Simulation summary

formula	symmetry	case	method	result
orthorhombic ScInN₂	Pmmn, no. 59	4 GPa	r2SCAN	longest distance from N to its first shell of neighbours 2.321 Å; change in volume -1.918 %
orthorhombic Ra₂PoF₈	Imm2, no. 44	-	r2SCAN	theoretical least direct gap 5.66 eV; theoretical band gap with spin-orbit coupling 4.24 eV